Crystal & Symmetry & Method & Result \\
\hline
MgPb$_{4}$SnS$_{6}$ (magnesium lead tin sulfide) & No. 10 & DFT (PBE) & volume of the unit cell 302.8 Å³; number of atoms in the cell 12; volume per atom 25.23 Å³ \\
Cu$_{2}$GaAlS$_{3}$Se & No. 1 & PET-MAD-S 1.6 (machine-learned potential) & volume of the unit cell 153.9 Å³; number of formula units Z 1 \\
BiInTe$_{3}$ (bismuth indium telluride) & No. 11 & HSE06+D3 & volume of the unit cell 399.8 Å³; number of atoms in the cell 10; volume per atom 39.98 Å³ \\
Ca-In compound CaIn$_{2}$ & No. 227 & DFT-LDA & volume of the unit cell (Z = 8) 600.5 Å³ \\
10H-SiC & P3m1 & PET-MAD-S 1.6+D3(BJ) (machine-learned potential) & volume of the unit cell (Z = 10) 204.9 Å³ \\
quartz (SiO$_{2}$) & No. 152 & rigid-ion Morse (force field) & volume of the unit cell (9 atoms) 114.0 Å³ \\
C49 HfSi$_{2}$ & - & PET-MAD-S 1.6 (machine-learned potential) & volume of the unit cell (12 atoms) 193.4 Å³ \\
Nb$_{2}$WS$_{6}$ (niobium tungsten sulfide) & No. 12 & rVV10 & volume of the unit cell (18 atoms) 357.7 Å³; volume per atom 19.87 Å³ \\
CdAlIO$_{6}$ & No. 163 & r2SCAN meta-GGA & volume of the unit cell 211.0 Å³; number of formula units Z 2; volume per atom 11.72 Å³ \\
Al$_{5}$PAs$_{3}$Sb & No. 160 & PET-MAD-S 1.6+D3(BJ) (machine-learned potential) & volume of the unit cell (hexagonal axes) 699.0 Å³; number of atoms in the cell 30 \\
GaAlPSb & No. 115 & DFT (PBEsol) & volume of the unit cell (8 atoms) 194.6 Å³; volume per atom 24.33 Å³ \\
ZrTiGeSi3 & C2 & SevenNet-0 (machine-learned potential) & volume of the unit cell 190.3 Å³; number of atoms in the cell 12; volume per atom 15.86 Å³ \\
Mg-Hf-Mo compound MgHf$_{3}$Mo & No. 123 & r2SCAN meta-GGA & volume of the unit cell (Z = 4) 413.6 Å³ \\
Cu3Au-type Zr$_{3}$In & - & r2SCAN meta-GGA & volume of the unit cell (Z = 1) 89.04 Å³ \\
Ag-Y-Al compound AgYAl & No. 194 & HSEsol+SOC & volume of the unit cell 126.9 Å³; number of atoms in the cell 6 \\
Ta-Co compound TaCo$_{2}$ & No. 141 & EAM (force field) & volume of the unit cell 307.5 Å³; number of formula units Z 8; volume per atom 12.81 Å³ \\